Computed values

1. SnTaV3O12 in R3c: HSE06 calculated minimum direct band gap 4.09 eV, calculated band gap in the presence of spin-orbit coupling 4.03 eV, calculated lowest direct bandgap including spin-orbit interaction 4.09 eV
2. monoclinic ZnTeO₄ in P2/c, monoclinic, (101̄) surface: r2SCAN+rVV10 E_surf 1.20 J m⁻²
3. tetragonal GdCoC in P4₂/mmc, tetragonal, boron atom occupying a carbon lattice site, 1 in 8: BEEF-vdW (remark: doubtful) density of states within about 0.4 eV of the Fermi energy 0.697 states/eV per atom, spin polarization near the Fermi level 27.80 %, total spin magnetic moment of the cell 52.7 μ_B, largest local magnetic moment (spin contribution) 6.799 μ_B
4. tetragonal LaMnRhP₂ in I4̄m2, tetragonal: r2SCAN mean La Bader volume 21.4 Å^3, mean Mn Bader volume 11.0 Å^3, mean Rh Bader volume 17.6 Å^3, mean P Bader volume 19.7 Å^3